Calculated properties

Compound; Space group; Case; Method; Remark; Result
Sr4ZnIn3; P4/mmm; (110) surface, 13.9 Å film; HSE06 hybrid DFT; -; theoretical bandgap energy 0.00 eV
Sc-Mg-Ag compound Sc4Mg3Ag; P4/mmm, tetragonal; -; r2SCAN meta-GGA; metallic, and in good metals electrons carry most of the heat; "Pugh's ratio B/G 1.88; longitudinal wave velocity 5.45 km/s; transverse acoustic velocity 3.04 km/s; mean sound velocity vm 3.38 km/s; Debye temperature 358 K; κph,min 0.81 W/m-K"
Co-Ni compound CoNi7; Fm-3m, cubic; -; r2SCAN meta-GGA; -; ΔEf 0.00 eV atom⁻¹
BaSrCo4O8; P-31m; on the lattice of BaSrFe4O8; HSE06 hybrid DFT; -; theoretical bandgap energy 2.02 eV
MgV2O4 (magnesium vanadium oxide); I4_1/a, tetragonal; calculated at 600 K; r2SCAN+U; -; "median free path ℓ of the phonons that carry heat 59 nm; median phonon group velocity (heat-carrying modes) 4.1 km/s; median τph (heat carriers) 12 ps"
Zr-Pd-Cu-Zn compound Zr3Pd2CuZn3; P-62m, hexagonal; -; r2SCAN meta-GGA; -; "magnitude of the Pd quadrupole coupling constant 223 MHz; highest-frequency Pd NQR line 66.8 MHz; electric field gradient (EFG) Vzz at copper nuclei 1.20 ×10²¹ V/m²; asymmetry parameter of the electric field gradient at Cu 0.00; magnitude of the Cu quadrupole coupling constant 6.39 MHz; highest-frequency Cu NQR line 3.19 MHz"
a-Nb0.9Sc0.1O2.4 gate dielectric on 4H-SiC; -; -; r2SCAN with hybrid band edges; a learned potential made the glass; valence band discontinuity (barrier for holes from the semiconductor into the insulator) 2.404 eV
SrNi12B6; R-3m; -; r2SCAN meta-GGA; -; "interband ε2 at 0.5 eV 82; interband ε2 at 0.75 eV 52; interband ε2 at 1 eV 44; interband ε2 at 1.25 eV 26; interband ε2 at 1.5 eV 24; interband ε2 at 2 eV 17"